{"formula": "Co3F8", "sg": "P-1, No. 2", "xc": "r²SCAN+U", "maximum local magnetic moment [Bohr magnetons]": 3.09, "magnetisation μ_0M [T]": 0.26, "energy of the lowest non-ferromagnetic order relative to the ferromagnetic state [meV per magnetic atom]": -64}
{"formula": "MgAl2SiAs4", "sg": "I-42m", "xc": "r²SCAN+rVV10", "theoretical electronic band gap [eV]": 1.6}